Simulation summary

Task: estimate the the study of a defect in HSE06 (with r2SCAN+rVV10's lattice and size correction) result for the Cl interstitial in orthorhombic InSiAs (space group Imm2, no. 44).
Answer: E_C − E_D (HSE06) 0.11 eV, acceptor transition level of the defect above the valence band maximum (HSE06) 1.06 eV and HSE06-calculated depth ΔE of the deepest defect level from the closer of E_c and E_v 0.11 eV

Q: What does the study of a defect in HSE06 (with r2SCAN's lattice and size correction) give for a Mn-on-Si substitution in 3C-SiC?
A: The E_C − E_D (HSE06) is 1.07 eV, the acceptor transition level of the defect above the valence band maximum (HSE06) is 1.64 eV and the HSE06-calculated depth ΔE of the deepest defect level from the closer of E_c and E_v is 1.07 eV.